Computed values

Crystal, Space group, Method, Remark, Result
Ca3MoO5, "P-1, triclinic", r2SCAN meta-GGA, the magnetic order is undecided, total spin moment per formula unit 2.00 μB
Fe6PtPd, "Cm, monoclinic", DFT (PBEsol), another spin order may be lower, total magnetic moment 16.45 μB/formula unit
fluoroperovskite CsCaF3, -, r2SCAN meta-GGA, -, net moment 0.00 μB/formula unit
Sr5Ag2O8, "I4/mmm, tetragonal", r2SCAN meta-GGA, -, magnetic moment 0.00 μB per formula unit